First-principles data

Pd$_6$La$_2$P in R-3m | DFT (r2SCAN) | La 5d electron count per atom (filled states) 2.0 | centroid of the occupied La 5d PDOS (E$_F$ = 0) -3.27 eV | La 4f electron count per atom (filled states) 0.2 | centroid of the occupied La 4f PDOS (E$_F$ = 0) -2.81 eV | Pd 4d electron count per atom (filled states) 9.2 | centroid of the occupied Pd 4d PDOS (E$_F$ = 0) -3.39 eV
Cd$_2$BaCs$_2$S$_4$ in C2/m | r²SCAN+rVV10 | enthalpy of formation -1.41 eV per atom
TiCrLaO$_6$ in P-31c | r²SCAN+U | hull distance 115 meV per atom | mass density 4.89 g/cm^3
TaTi$_5$ in P-62m | PET-OMAD-S (machine-learned potential) | shear modulus (VRH average) 53.65 GPa | VRH Young's modulus 140.6 GPa | elastic tensor component C$_{11}$ 200.0 GPa | elastic tensor component C$_{12}$ 80.83 GPa | elastic tensor component C$_{13}$ 83.85 GPa | elastic tensor component C$_{33}$ 217.4 GPa
BiIn$_2$Ni$_4$Ti$_4$Sb in I-4 | hybrid DFT (HSE06) | frequency of the highest optical mode at Γ in the computed cell 265.5 cm^-1 | mixing energy relative to Ti$_2$Ni$_2$InSb and Ti$_2$Ni$_2$InBi in the I-42d structure 0.806 meV per atom
zircon-type thulium vanadate, T = 300 K | DFT (r2SCAN) | lattice thermal conductivity 7.5 W/m-K | isotopically pure lattice thermal conductivity 7.5 W/m-K | lattice thermal conductivity at a crystallite size of 100 nm 5.3 W/m-K | thermal diffusivity of the lattice 3.1 mm²/s | volumetric specific heat at constant volume 2.40 MJ/(m³ K) | heat-capacity-weighted mean anharmonic linewidth relative to frequency (%) 2.2
ordered AlP$_{0.5}$As$_{0.5}$ in Pmn2$_1$ | DFT (PBEsol) | total (electronic + ionic) dielectric constant 11.1
ordered Hf$_{0.5}$Ti$_{0.5}$IrSb in Pm | r²SCAN shifted to the HSE06 gap | calculated offset of the absorption onset above the band gap 0.62 eV | lowest photon energy with direct absorption coefficient α$_{dir}$ ≥ 10 μm⁻¹ 2.63 eV | absorption coefficient at 589 nm from direct transitions 0.034 per μm | ideal solar cell efficiency for a 0.5 μm thick absorber with direct absorption only 11.7 %
Ag$_2$Na in Fd-3m, (211) face | DFT (r2SCAN) | surface formation energy 0.72 J m-2
γ-barium metaphosphate | r²SCAN + SOC | spin-splitting energy ΔE (VB) 0.00 meV | valence-band linear Rashba/Dresselhaus spin-splitting coefficient 0.00 eV Å | conduction-band spin splitting 0.00 meV | conduction-band spin-splitting coefficient α 0.00 eV Å
vanadium nitride in I4$_1$md, p-type conduction | HSE06 + SOC | maximum power factor divided by relaxation time at 300 K with a Seebeck coefficient magnitude of at least 100 μV/K 6.7 ×10¹⁰ W/(m K² s)
MnMgSe$_2$ in Pna2$_1$ | r²SCAN+rVV10 | elastic tensor component C$_{11}$ 72.9 GPa | elastic tensor component C$_{12}$ 44.2 GPa | elastic tensor component C$_{13}$ 39.6 GPa | elastic tensor component C$_{22}$ 73.8 GPa | elastic tensor component C$_{23}$ 39.5 GPa | elastic tensor component C$_{33}$ 80.4 GPa
CH$_7$P$_7$S$_4$ in Pc | HSE06+D3(BJ) | calculated lowest direct bandgap 1.888 eV | reciprocal of the direction-averaged inverse hole effective mass 2.461 m_0
CoMgO$_3$ in P-1 | r²SCAN+U | volume per atom 9.4 A^3/atom
In$_5$AgLa in P4/mmm, neutral In vacancy (VIn) (11-fold site), supercell size: 28 atoms, reference: pure elements | DFT (PBEsol) | energy of formation 0.92 eV
Mo$_2$Nb$_2$Hf in Cmcm | DFT (r2SCAN) | nearest-neighbour bond length d(Nb–Mo) 2.69 Å | nearest-neighbour bond length d(Hf–Mo) 2.84 Å
HfSc$_2$Ag$_2$S$_6$ in P-31m | r²SCAN + SOC (remark: The undoped crystal's own electrons and holes change the coefficient by 10 μV/K or more up to 10¹⁸ per cm³ at 900 K, and the second set's often at heavier doping and lower temperature too. Those values hang on the gap, and on giving electrons and holes the same relaxation time. r2SCAN usually makes a gap too narrow. HSE06 gives these bands a gap of 1.82 eV) | undoped thermopower S at 600 K with relaxation time inversely proportional to the DOS -117 μV K⁻¹ | undoped thermopower S at 900 K with relaxation time inversely proportional to the DOS -24 μV K⁻¹
CdCu$_2$O$_3$ in Pmmn | hybrid DFT (HSE06) | magnitude of the largest Cu magnetic moment within atomic spheres 0.69 μ_B
BeCdSe$_2$ in Pmc2$_1$, T = 600 K | DFT (r2SCAN) | lattice thermal conductivity 3.7 W/m-K | isotopically pure lattice thermal conductivity 3.7 W/m-K | lattice thermal conductivity at a crystallite size of 100 nm 2.2 W/m-K | thermal diffusivity of the lattice 2.0 mm²/s | volumetric specific heat at constant volume 1.79 MJ/(m³ K) | heat-capacity-weighted mean anharmonic linewidth relative to frequency (%) 2.7
BiInSeS2 in P21/m | HSE06 + SOC | Seebeck coefficient at zero doping and T = 900 K -294 μV K⁻¹
In$_5$Ag$_4$ in C2/m | DFT (r2SCAN) | ħω_p 6.46 eV | Fermi velocity v$_F$ (rms) 10.4 ×10⁵ m/s | electrical resistivity times electron MFP 13.1 ×10⁻¹⁶ Ω m² | minimum plasma frequency 5.89 eV | largest principal plasma frequency 7.15 eV | ρλ product along the best axis 10.8 ×10⁻¹⁶ Ω m²
AlScCO in P6$_3$mc, (10-10) face | DFT (r2SCAN) | valence band maximum below the vacuum level 4.15 eV
MgSr$_2$P$_2$ in Cmc2$_1$, negative charge carriers (e⁻) | HSE06 + SOC | Seebeck coefficient S at T = 600 K and doping concentration 1e+18 cm⁻³ -495 μV K⁻¹ | Seebeck coefficient S at T = 600 K and doping concentration 1e+19 cm⁻³ -300 μV K⁻¹ | Seebeck coefficient S at T = 600 K and doping concentration 1e+20 cm⁻³ -133 μV K⁻¹ | Seebeck coefficient S at T = 600 K and doping concentration 1e+21 cm⁻³ -64 μV K⁻¹
Ag$_5$Cl$_7$ in P-1 | r²SCAN+rVV10 | partial DOS of Ag 4d states at E$_F$ per eV and Ag atom 0.31 | partial DOS of Cl 3p states at E$_F$ per eV and Cl atom 0.30